formula & space group & method & cell volume (20 atoms) [Å³] \\
\hline
BaBi3O4Te2 & Amm2 & r²SCAN & 458.2 \\